LaCr2Th2N6 in I4/mmm, No. 139, double counting: following, bands: pbesol, kelvin: 600
functional: PBEsol+DMFT at 600 K, paramagnetic
DMFT gap in the paramagnetic phase: 0.0 eV
m*/m_DFT from DMFT: 1.80
Sommerfeld coefficient γ per formula unit from DMFT: 25.2 mJ/(mol K²)
max. long-lived local moment mz (DMFT, PM phase): 0.78 μB
highest DMFT-calculated instantaneous local moment along the quantization axis: 2.03 μB

C14H30N8O4Pt in P-1, No. 2
functional: r2SCAN+rVV10
dNN(O–H): 0.98 Å
dNN(N–H): 1.02 Å
dNN(C–H): 1.08 Å
dNN(C–O): 1.26 Å
dNN(C–N): 1.32 Å
dNN(Pt–N): 2.01 Å